Simulation summary

compound & space group & method & remark & result \\
\hline
MgCdTe$_{2}$ & Pmn2$_{1}$, no. 31 & r2SCAN & - & unit cell volume 276.0 Å³; number of formula units Z 2 \\
calcium metatantalate & Amm2, no. 38 & r2SCAN & - & unit cell volume (Z = 2) 241.4 Å³ \\
Ti4Nb4Rh & I4/mmm & r2SCAN+D3(BJ) & - & unit cell volume (18 atoms) 297.1 Å³ \\
Tl3VSe3S & R3m & MACE-MPA-0 (machine-learned potential) & - & unit cell volume (hexagonal axes, Z = 3) 697.4 Å³ \\
B2 MgAg & Pm-3m, no. 221 & PBE & - & unit cell volume (Z = 1) 37.05 Å³; volume per atom 18.53 Å³ \\
Zr$_{2}$Al$_{3}$ & P4/m, no. 83 & EAM (force field) & - & unit cell volume (Z = 2) 201.2 Å³ \\
NiAs-type IrSn & - & revPBE & - & unit cell volume (Z = 2) 80.23 Å³ \\
LBO (LiB3O5) & Pna21 & r2SCAN & - & unit cell volume 319.0 Å³; number of formula units Z 4; volume per atom 8.860 Å³ \\
ScCr$_{2}$Ga & I4/mmm, no. 139 & r2SCAN+rVV10 & - & unit cell volume 259.2 Å³; number of formula units Z 4; volume per atom 16.20 Å³ \\
CdCrO$_{2}$ & Cmmm, no. 65 & PBE & - & unit cell volume (16 atoms) 205.0 Å³ \\
BaSi$_{7}$N$_{10}$ & Pc, no. 7 & r2SCAN & - & unit cell volume 426.6 Å³; number of atoms in the cell 36 \\
Ta$_{5}$W$_{4}$ & I4/mmm, no. 139 & PET-OMat-S (machine-learned potential) & - & unit cell volume (18 atoms) 310.1 Å³ \\
ZrNb$_{3}$ & Cmmm, no. 65 & ADP (force field) & doubtful: it relaxed to a cell whose proportions differ from the given one's by over 8% & unit cell volume (Z = 2) 151.5 Å³ \\
In$_{2}$AlSbAs$_{2}$ & Imm2, no. 44 & PBE & - & unit cell volume 353.0 Å³; number of atoms in the cell 12; volume per atom 29.42 Å³ \\
cristobalite-type phosphorus oxynitride & I2$_{1}$2$_{1}$2$_{1}$, no. 24 & r2SCAN & - & unit cell volume (12 atoms) 148.6 Å³ \\
Hf4CoAg & P4/mmm & r2SCAN+rVV10 & - & unit cell volume 113.4 Å³; number of atoms in the cell 6 \\
GePb$_{7}$ & P-43m, no. 215 & PET-OMAD-S (machine-learned potential) & - & unit cell volume 310.7 Å³; number of atoms in the cell 8 \\
SiGeO$_{4}$ & P-4m2, no. 115 & LDA & doubtful: it relaxed to a cell whose proportions differ from the given one's by over 8% & unit cell volume 61.17 Å³; number of formula units Z 1; volume per atom 10.19 Å³ \\
Cd$_{4}$SeS$_{2}$Te & Pm, no. 6 & PET-OMat-S (machine-learned potential) & - & unit cell volume 236.1 Å³; number of formula units Z 1 \\
Pb2Hg3SSe4 & R3m & PBEsol & doubtful: the cells may differ in a second way, such as a distortion that only some of them made, so their differences needn't come from the stated change & unit cell volume (hexagonal axes, 30 atoms) 857.9 Å³; volume per atom 28.60 Å³ \\
U$_{3}$ScSb$_{5}$ & P6$_{3}$/mcm, no. 193 & r2SCAN+rVV10 & - & unit cell volume 467.1 Å³; number of formula units Z 2 \\
IrAl$_{6}$ & Cmcm, no. 63 & r2SCAN & - & unit cell volume (28 atoms) 436.2 Å³ \\
ZnSnSeTe & P-6m2, no. 187 & r2SCAN+D3(BJ) & - & unit cell volume (Z = 2) 275.2 Å³; volume per atom 34.39 Å³ \\
silver orthoborate & R32, no. 155 & SevenNet-0 (machine-learned potential) & - & unit cell volume (hexagonal axes) 293.3 Å³; number of atoms in the cell 21 \\
YbMnO$_{2}$ & R-3m, no. 166 & PET-OMat-S (machine-learned potential) & not the ground state & unit cell volume (hexagonal axes) 148.8 Å³; number of formula units Z 3; volume per atom 12.40 Å³ \\
Zr6TlAl6C9Sb2 & P-3m1 & r2SCAN+rVV10 & - & unit cell volume 350.6 Å³; number of atoms in the cell 24; volume per atom 14.61 Å³ \\
tin monosulfide & P2$_{1}$/m, no. 11 & r2SCAN+rVV10 & - & unit cell volume (Z = 2) 96.90 Å³ \\
NiGeSe & F-43m, no. 216 & PBEsol & - & unit cell volume 198.7 Å³; number of formula units Z 4; volume per atom 16.56 Å³ \\
CaYSbSe4 & P2/m & r2SCAN+rVV10 & - & unit cell volume 195.9 Å³; number of atoms in the cell 7; volume per atom 27.99 Å³ \\
Y$_{2}$AsPS$_{8}$ & I-4m2, no. 119 & LAK & - & unit cell volume (Z = 2) 594.5 Å³; volume per atom 24.77 Å³ \\
tristrontium silicate & I4/mcm, no. 140 & r2SCAN & - & unit cell volume (36 atoms) 509.8 Å³ \\
CuGe$_{2}$Zn$_{3}$O$_{6}$ & P4mm, no. 99 & rev-vdW-DF2 & - & unit cell volume (Z = 1) 166.1 Å³ \\